| crystal | space group | method | theoretical minimum direct band gap [eV] | theoretical fundamental gap including spin–orbit effects [eV] |
|---|---|---|---|---|
| ordered Rb1.5Li0.5Se | #72 | HSE | 2.75 | 2.61 |